First-principles data

monoclinic CuAu2Te4 (C2/m, No. 12) | DFT (r2SCAN) | EFG Vzz (Cu): -0.86 ×10²¹ V/m² | magnitude of CQ(Cu): 4.59 MHz | highest ν_NQR(Cu): 2.30 MHz